compound  symmetry  system  method  remark  result
Ir3AuBi8  R-3  -  r2SCAN+rVV10  -  mean net atomic charge of Ir from Bader analysis -0.83 e; mean net atomic charge of Au from Bader analysis -0.65 e; mean net atomic charge of Bi from Bader analysis 0.39 e
MoV2S5Te  P3m1, No. 156  cell parameters taken from W2MoS5Te  PBEsol+DMFT  -  largest persistent d-electron local moment in the paramagnet 0.746 μ_B; maximum equal-time d-shell moment 1.947 μ_B; mass enhancement factor 1.644
Ni3Ca2As  R-3m, No. 166  +3.6% shear, axes [0001] and [11-20]  PBEsol+DMFT  -  largest persistent d-electron local moment in the paramagnet 0.076 μ_B; maximum equal-time d-shell moment 0.940 μ_B; mass enhancement factor 1.261
SnBi  C2/m  -  r2SCAN+rVV10  -  Bi 6p orbital occupancy per atom 3.1; centroid of the occupied Bi 6p PDOS (EF = 0) -2.80 eV
Li2NaIBr2  Cmc21, No. 36  -  r2SCAN+rVV10  -  calculated VBM–CBM gap 4.85 eV
sylvanite (AuAgTe4)  -  -  r2SCAN+rVV10  -  C44 16.8 GPa; C55 27.1 GPa; C66 29.3 GPa; C15 -4.5 GPa; C25 -6.6 GPa; C35 9.0 GPa
CaY5Pd6  Immm  -  DFT (r2SCAN)  -  L* (CIELAB colour) 77; a* 6; b* value 18; metric chroma C*ab 19
amorphous 38.1Ta2O5-28.4SiO2-11.2Al2O3-22.4TiO2 (mol%)  -  -  r2SCAN+rVV10  a learned potential made the glass  Cahill-Watson-Pohl minimum thermal conductivity at T = 300 K 0.86 W m⁻¹ K⁻¹; Cahill-Pohl minimum thermal conductivity at high temperature 0.94 W m⁻¹ K⁻¹; longitudinal sound velocity vl 4.45 km/s; transverse sound speed cT 2.53 km/s
AuNi6Sc12  Im-3, No. 204  -  DFT (r2SCAN)  -  m(Sc) 0.08 μ_B; m(Ni) 0.05 μ_B
NbHfVS6  R3, No. 146  -  r2SCAN+D3(BJ)  -  density of states within about 0.2 eV of the Fermi energy 0.399 states/eV per atom; spin polarization ratio near the Fermi energy 91.76 %; largest single-site spin moment (m_max) 1.540 μ_B
SnFeMn6N2  P4/mmm, No. 123  -  DFT (r2SCAN)  -  real dielectric function ε1(633 nm) 1.9; absorptive part ε2 of the complex permittivity for 633 nm light 17
Np3GaTl2O12  C2/m, No. 12  -  DFT (r2SCAN)  -  shortest Np–O distance 1.90 Å; shortest Ga–O distance 1.95 Å; shortest Tl–O distance 2.85 Å